With r2SCAN+D4, we obtain for tetragonal tungsten(VI) oxytetrachloride (P4) a unit cell volume (Z = 1) of 167.6 Å³ and a volume per atom of 27.94 Å³.

With r2SCAN+rVV10, we obtain for triclinic In23C40F37 (P-1) a unit-cell volume of 2876 Å³ and a number of atoms in the cell of 200.

Calculations on CdIn2Se4 (P-42m) with CHGNet 0.3.0 (machine-learned potential) yield a unit cell volume (7 atoms) of 220.3 Å³.

With PBEsol, we obtain for Ga2In3BN6 (Amm2) a cell volume (Z = 2) of 261.9 Å³.

Calculations on monoclinic Pd7Se2 (P2_1/c) with r2SCAN yield a unit cell volume (18 atoms) of 285.5 Å³.

With r2SCAN+rVV10, we obtain for TlYS2 (P63/mmc) a volume of the unit cell of 205.8 Å³, a number of formula units Z of 2 and a volume per atom of 25.72 Å³.

With vdW-DF3-opt2, we obtain for monoclinic ZrSnS2Se2 (C2/m) a conventional cell volume (Z = 2) of 292.4 Å³ and a volume per atom of 24.37 Å³.

With SevenNet-0 (machine-learned potential), we obtain for monoclinic Fe2Al9 (P2_1/c) a volume of the unit cell (22 atoms) of 335.6 Å³.

With rVV10, we obtain for GaB2N2P (Amm2) a unit cell volume (Z = 4) of 324.9 Å³.

Calculations on trigonal ScAgSe2 (P-3m1) with MACE-MPA-0 (machine-learned potential) yield a cell volume V (Z = 1) of 88.20 Å³ and a volume per atom of 22.05 Å³.

Calculations on Pt3CoSi4 (P21/m) with PBEsol yield a conventional cell volume (16 atoms) of 223.7 Å³.

Calculations on hexagonal SrCaPb (P6_3/mmc) with r2SCAN yield a volume of the unit cell (6 atoms) of 205.6 Å³.

Calculations on tetragonal Ba2Sr2As2O (I4/mmm) with PBEsol yield a volume of the conventional unit cell of 402.0 Å³ and a number of atoms in the cell of 14.

Calculations on orthorhombic NbV3Ge8 (Immm) with PET-OMat-S (machine-learned potential) yield a volume of the conventional unit cell (24 atoms) of 369.5 Å³ and a volume per atom of 15.40 Å³.

Calculations on tetragonal AgCuZnSiSe4 (I-4) with LDA yield a cell volume of 346.5 Å³, a number of formula units Z of 2 and a volume per atom of 21.65 Å³.

Calculations on Ag4Hg2SiGeS6Te2 (Pm) with HSE06 yield a volume of the conventional unit cell of 399.0 Å³ and a number of atoms in the cell of 16.